First-principles data

When As₄Mg₃Mo (Pmn2₁) is calculated with mBJ (remark: doubtful), the hole effective mass (harmonic mean over directions) is 0.762 m0.

We ran LDA on B₂GaO₆Y (R3̄) and found that its hole effective mass (harmonic mean over directions) is 2.253 m0.

We ran r²SCAN on Pb₅Se₄Te₄Zn₃ (Cm) and found that its hole effective mass (harmonic mean over directions) is 0.540 m0 and its median optical transition energy is 3.692 eV.

We ran BEEF-vdW on Sc₂Se₃ (Fddd) ([001] axis strained uniaxially by +1.5%) and found that its hole effective mass (harmonic mean over directions) is 0.370 m0, its E(ε) − E(0) is 1.344 meV atom⁻¹ and its uniaxial stress (+ tensile, − compressive) is 1.191 GPa.

We ran r²SCAN on Mg4OTe3 (R3m) and found that its hole effective mass (harmonic mean over directions) is 0.460 m0.

We ran r²SCAN on Pb4Al6O12Te (I-43m) (remark: doubtful) and found that its hole effective mass (harmonic mean over directions) is 2.006 m0.

We ran HSE06 on Br₆Cs₂KY (Fm3̄m) (+1.2% (001) biaxial strain) (remark: doubtful) and found that its hole effective mass (harmonic mean over directions) is 1.921 m0.

When AgCuO₃Sb (Pc) (at p = 2.5 GPa) is calculated with PBEsol, the hole effective mass (harmonic mean over directions) is 3.232 m0.

When ordered Mg₀.₂₅Hg₀.₂₅Cd₀.₅Se (P222₁) ((2,2) superlattice) is calculated with BLYP, the hole effective mass (harmonic mean over directions) is 0.190 m0.

When BaO₃Pd (P6₃/mmc) is calculated with PBEsol+U, the hole effective mass (harmonic mean over directions) is 2.910 m0 and the frequency of the highest optical mode at Γ in the computed cell is 593.9 cm-1.

We ran PBEsol on Al₂AsBP₂ (I4̄m2) and found that its hole effective mass (harmonic mean over directions) is 0.288 m0, its Hill shear modulus is 53.32 GPa, its Young's modulus (Voigt–Reuss–Hill average) is 135.3 GPa, its second-order elastic constant C11 is 175.9 GPa and its second-order elastic constant C12 is 36.14 GPa.

When Ag8SF6 (R-3) is calculated with r2SCAN+rVV10 (remark: doubtful: the gap is so narrow that the bands may be inverted), the hole effective mass (harmonic mean over directions) is 1.193 m0.

When ordered Cd₀.₅Mg₀.₅Se₀.₂₅Te₀.₇₅ (P3m1) is calculated with r²SCAN, the hole effective mass (harmonic mean over directions) is 0.363 m0.

When Br₃ClCsInRb₂ (Pm) is calculated with PBEsol (remark: doubtful), the hole effective mass (harmonic mean over directions) is 2.080 m0.

When ordered Cd₀.₂₅Hg₀.₇₅S₀.₅Te₀.₅ (Amm2) is calculated with TASK, the hole effective mass (harmonic mean over directions) is 0.097 m0.

We ran optB86b-vdW on Mg6S2Te3Se (P1) (remark: doubtful) and found that its hole effective mass (harmonic mean over directions) is 0.692 m0.